We ran r²SCAN+rVV10 on La2ZnSnBi3 in P-4m2, tetragonal and found that its bulk modulus B_0 is 56 GPa.